First-principles data

AuSn$_3$Sb (space group P2$_1$/c) by rev-vdW-DF2 → average DOS within approximately ±0.4 eV of the Fermi level 0.404 states/eV per atom
Y$_4$Au$_3$Al (space group Pmm2), zinc-on-gold substitution (ZnAu) (site 1 of 3), substituted fraction x = 1/12 by HISS → average DOS within approximately ±0.4 eV of the Fermi level 0.616 states/eV per atom
LaPd$_4$Se$_2$ (space group P4$_2$/mnm), sulfur-on-selenium substitution (SSe), substituted fraction x = 1/8 by DFT (r2SCAN) → average DOS within approximately ±0.4 eV of the Fermi level 0.465 states/eV per atom
Sr2IrPdO6 (space group P-1), neutral Li interstitial, 30-atom cell by hybrid DFT (HSE06) → average DOS within approximately ±0.4 eV of the Fermi level 0.081 states/eV per atom, spin polarization near the Fermi level -99.92 %, net spin magnetic moment per cell 8 μB, maximum atom-resolved spin moment 1.314 μB
Ti5AlMo3Ni3 (space group Cmm2) by HISS → average DOS within approximately ±0.4 eV of the Fermi level 0.564 states/eV per atom
InSb$_2$Se$_4$ (space group C2/m), C2/m ordered phase, 47% dissimilar pairs by r2SCAN+D3(BJ) → average DOS within approximately ±0.4 eV of the Fermi level 0.301 states/eV per atom, configurational energy relative to the ordered C2/m structure containing 40% unlike pairs -3.354 meV per atom
FeZn$_6$ (space group Fm$\bar{3}$m), ferromagnetic by DFT (LDA) → average DOS within approximately ±0.4 eV of the Fermi level 0.376 states/eV per atom, maximum atom-resolved spin moment 1.148 μB
Hf$_2$Te$_3$ (space group R$\bar{3}$), selenium-on-tellurium substitution (SeTe), substituted fraction x = 1/18 by hybrid DFT (HSE06) → average DOS within approximately ±0.4 eV of the Fermi level 0.360 states/eV per atom
ordered Sr$_{0.5}$Ca$_{1.5}$RuGa (space group Cm), shear strain of +3.38% between the [010] and [100] directions by DFT-PBEsol → average DOS within approximately ±0.4 eV of the Fermi level 0.678 states/eV per atom, total energy per atom referenced to zero strain 1.921 meV per atom, τ$_{shear}$ 0.600 GPa
FeCo$_2$Ge$_2$ (space group Pmma) by hybrid DFT (HSE06) → average DOS within approximately ±0.4 eV of the Fermi level 0.253 states/eV per atom, spin polarization near the Fermi level -0.17 %, maximum atom-resolved spin moment 3.145 μB
In7Sn5 (space group Pmm2) by DFT-PBEsol (remark: doubtful) → average DOS within approximately ±0.4 eV of the Fermi level 0.457 states/eV per atom
Ti$_2$CoPdGe$_2$ (space group Amm2), iridium-on-cobalt substitution (IrCo) (next to 4 Ge, 2 Pd and 6 Ti), substituted fraction x = 1/6 by DFT-PBEsol → average DOS within approximately ±0.4 eV of the Fermi level 0.804 states/eV per atom, spin polarization near the Fermi level -0.13 %, net spin magnetic moment per cell 0.342 μB, maximum atom-resolved spin moment 0.313 μB